Simulation summary

- AsPPbRu (space group P3m1, No. 156): r2SCAN meta-GGA volume of the unit cell (4 atoms) 97.27 Å³
- Ti2IrCo2Al (space group Amm2): PET-OMat-S (machine-learned potential) unit-cell volume 162.7 Å³, number of atoms in the cell 12
- AcO9P3 (space group C222_1, No. 20): r2SCAN0 unit cell volume 764.4 Å³, number of formula units Z 4
- AlN2Sc (space group C2/m, No. 12): DFT (PBE) volume of the conventional unit cell (16 atoms) 188.0 Å³, volume per atom 11.75 Å³
- ThNi2Ir3 (space group P6/mmm): r2SCAN meta-GGA cell volume 96.06 Å³, number of formula units Z 1, volume per atom 16.01 Å³
- Co3V (space group P6_3/mmc, No. 194): vdW-DF-cx volume of the unit cell 251.0 Å³, number of formula units Z 6
- Sc3Se (space group Cmcm, No. 63): r2SCAN meta-GGA volume of the unit cell 340.7 Å³, number of atoms in the cell 16
- Pt2AgSn (space group Fm-3m): r2SCAN meta-GGA volume of the unit cell (16 atoms) 271.1 Å³
- IrRh2Ta (space group P4/mmm, No. 123): PET-OMAD-S (machine-learned potential) volume of the unit cell (Z = 1) 57.35 Å³, volume per atom 14.34 Å³
- AsH4O8PRb2 (space group C2, No. 5): r2SCAN meta-GGA unit cell volume (Z = 2) 439.5 Å³
- AgAl2NiSn2 (space group P-6m2, No. 187): PET-OMat-S (machine-learned potential) unit cell volume (Z = 1) 118.9 Å³
- F6In2Si (space group Fm-3m, No. 225): r2SCAN+rVV10 cell volume V 579.6 Å³, number of atoms in the cell 36
- Ba4ClN2 (space group R-3m, No. 166): r2SCAN+rVV10 cell volume (hexagonal axes) 640.3 Å³, number of formula units Z 3
- Si3Ti3V2 (space group P6_3/mcm, No. 193): DFT (PBEsol) cell volume 224.0 Å³, number of formula units Z 2
- LiSc2CSn (space group P4/mmm): r2SCAN meta-GGA cell volume V 87.53 Å³, number of formula units Z 1
- TaMo3S8 (space group Imm2): GFN1-xTB (tight binding) (remark: doubtful: it relaxed to a cell whose proportions differ from the given one's by over 8%) unit-cell volume 417.7 Å³, number of formula units Z 2, volume per atom 17.40 Å³